DFT results

Within r²SCAN, tetragonal Sr₂Cu₃InGe₄ (P4̄m2) is found to have an E above hull of 34 meV per atom, a crystal binding energy relative to isolated atoms of 3.69 eV/atom, a DOS(EF) of 0.30 per eV per atom, an unenhanced Sommerfeld coefficient γ of 7.1 mJ/(mol K²) and a mass per unit volume of 6.48 g cm⁻³.
Within r²SCAN+rVV10, KCe3S6 (P21/m) is found to have an E above hull of 41 meV per atom, a crystal binding energy relative to isolated atoms of 5.32 eV/atom, a DOS(EF) of 1.04 per eV per atom, an unenhanced Sommerfeld coefficient γ of 24.5 mJ/(mol K²) and a mass per unit volume of 4.16 g cm⁻³.
Ti5ZnIn2 (I4/mmm) was studied in r²SCAN, where its E above hull equals 68 meV per atom, its crystal binding energy relative to isolated atoms equals 3.88 eV/atom, its DOS(EF) equals 0.90 per eV per atom, its unenhanced Sommerfeld coefficient γ equals 16.88 mJ/(mol K²) and its mass per unit volume equals 6.23 g cm⁻³.
tetragonal LaTiPd₆ (P4/mmm) was studied in r²SCAN, where its E above hull equals 25 meV per atom, its crystal binding energy relative to isolated atoms equals 4.87 eV/atom, its DOS(EF) equals 0.25 per eV per atom, its unenhanced Sommerfeld coefficient γ equals 4.64 mJ/(mol K²) and its mass per unit volume equals 10.3 g cm⁻³.
Within r²SCAN, Y2Pt5Zn5 (Pmmm) is found to have an E above hull of 32 meV per atom, a crystal binding energy relative to isolated atoms of 4.50 eV/atom, a DOS(EF) of 0.40 per eV per atom, an unenhanced Sommerfeld coefficient γ of 11.4 mJ/(mol K²), a mass per unit volume of 11.94 g cm⁻³ and a formation energy E_f calculated with spin–orbit coupling (SOC) of -0.809 eV/atom.
Within r²SCAN, tetragonal ordered Ba₀.₅Ca₀.₅ (P4/nmm) is found to have an E above hull of 21 meV per atom, a crystal binding energy relative to isolated atoms of 2.04 eV/atom, a DOS(EF) of 0.73 per eV per atom, an unenhanced Sommerfeld coefficient γ of 1.73 mJ/(mol K²) and a mass per unit volume of 2.68 g cm⁻³.
Experimentally, CrP (Pnma) has a density of 5.484 g/cm³ (X-ray). hexagonal chromium phosphide (CrP) (P6₃/mmc) was studied in r²SCAN, where its E above hull equals 10 meV per atom, its crystal binding energy relative to isolated atoms equals 4.00 eV/atom, its DOS(EF) equals 0.42 per eV per atom, its unenhanced Sommerfeld coefficient γ equals 1.96 mJ/(mol K²) and its mass per unit volume equals 4.74 g cm⁻³.
Within r²SCAN, Pd2ScO4 (I41/a) is found to have an E above hull of 33 meV per atom, a crystal binding energy relative to isolated atoms of 5.08 eV/atom, a DOS(EF) of 0.15 per eV per atom, an unenhanced Sommerfeld coefficient γ of 2.45 mJ/(mol K²) and a mass per unit volume of 7.04 g cm⁻³.
hexagonal NbMoSi (P6̄2m) was studied in r²SCAN, where its E above hull equals 0.0 meV per atom, its crystal binding energy relative to isolated atoms equals 6.16 eV/atom, its DOS(EF) equals 0.37 per eV per atom, its unenhanced Sommerfeld coefficient γ equals 2.58 mJ/(mol K²) and its mass per unit volume equals 7.81 g cm⁻³.
BaAu2InSn (I-4m2) was studied in r²SCAN, where its E above hull equals 29 meV per atom, its crystal binding energy relative to isolated atoms equals 3.54 eV/atom, its DOS(EF) equals 0.45 per eV per atom, its unenhanced Sommerfeld coefficient γ equals 5.35 mJ/(mol K²), its mass per unit volume equals 9.67 g cm⁻³ and its formation energy E_f calculated with spin–orbit coupling (SOC) equals -0.635 eV/atom.
Within r²SCAN, orthorhombic Zr₆PtZn₅ (Immm) is found to have an E above hull of 65 meV per atom, a crystal binding energy relative to isolated atoms of 4.34 eV/atom, a DOS(EF) of 0.65 per eV per atom, an unenhanced Sommerfeld coefficient γ of 18.4 mJ/(mol K²), a mass per unit volume of 8.03 g cm⁻³ and a formation energy E_f calculated with spin–orbit coupling (SOC) of -0.405 eV/atom.
In the lab, LiGe (I41/a) shows a density of 3.75 g/cm³. Within r²SCAN, tetragonal LiGe (I4₁/a) is found to have an E above hull of 0.0 meV per atom, a crystal binding energy relative to isolated atoms of 3.03 eV/atom, a DOS(EF) of 0.06 per eV per atom, an unenhanced Sommerfeld coefficient γ of 0.26 mJ/(mol K²) and a mass per unit volume of 3.87 g cm⁻³.